Q: What does r²SCAN give for the cubic CuPd2Mg (100) surface [Fm-3m] (a half-occupied layer of Pd termination above MgCu)?
A: The azimuthally averaged tensile surface stress is 1.5 N/m.

Task: estimate the r²SCAN result for the tetragonal PtLaSr2 (101) surface [P4/nmm] (SrLa termination above Pt).
Answer: azimuthally averaged tensile surface stress 0.1 N/m

Task: estimate the r²SCAN result for the (0001) surface of C40 TaSi2 [P6222] (ending in TaSi2 over TaSi2).
Answer: azimuthally averaged tensile surface stress 4.0 N/m

Task: estimate the r²SCAN result for the monoclinic Bi2CaO4 (110) surface [C2/c] (Bi termination above CaO3).
Answer: azimuthally averaged tensile surface stress 0.3 N/m

Task: estimate the r²SCAN result for the (01-12) surface of Zr2VMo3 [R-3m] (ending in half a plane of VMo over Zr).
Answer: azimuthally averaged tensile surface stress 3.1 N/m

Q: What does r²SCAN give for the tetragonal Au2SrGe2 (101) surface [I4/mmm] (a half-occupied layer of Sr termination above Au)?
A: The azimuthally averaged tensile surface stress is 1.5 N/m.

Q: What does r²SCAN give for the orthorhombic Pd2YGe (101) surface [Pnma] (Y termination above Y and Pd2Ge)?
A: The azimuthally averaged tensile surface stress is 0.8 N/m.

Task: estimate the r²SCAN+U result for the orthorhombic Fe4CaO6 (130) surface [Cmcm] (a half-occupied layer of CaO termination above O).
Answer: azimuthally averaged tensile surface stress 2.6 N/m